DFT results

- hexagonal sodium phosphide, (0001) biaxial strain, ε = +1%: PET-MAD-S 1.6 (machine-learned potential) minimum optical phonon frequency ω_min at the Γ point (imaginary modes negative) -34.30 cm^-1
- rocksalt niobium monocarbide, (001) biaxial strain, ε = +3%: DFT-PBEsol electrical resistivity at 300 K 28.2 μΩ-cm [measured: unstrained NbC (Fm-3m): resistivity = 19 μΩ cm]
- PtGeS in Pca21, temperature: 300: Boltzmann equation in r2SCAN lattice thermal conductivity (κ_xx + κ_yy + κ_zz)/3 at room temperature in r2SCAN 22.7 W/(m K), minimum over directions of the lattice thermal conductivity κ_l at room temperature from r2SCAN Boltzmann transport 19.14 W/(m K), ratio of maximum to minimum directional lattice thermal conductivity at room temperature from the Boltzmann transport equation with the r2SCAN functional 1.34, average phonon broadening relative to mode frequency at room temperature from the BTE with the r2SCAN functional 0.3 %, off-diagonal fraction κ_OD/κ_L at room temperature (BTE, r2SCAN) 0.0 %
- CrK3Mn2P3 in Pmmn, No. 59: DFT (r2SCAN) total magnetic moment per atom 0.00 Bohr magnetons per atom